formula; symmetry; functional; lead of the best antiparallel order over parallel spins by the RPA [meV per magnetic atom]
MgFeCrO4; Imma; derived from the RPA on the spins' coupling (on r2SCAN+U's orbitals); 33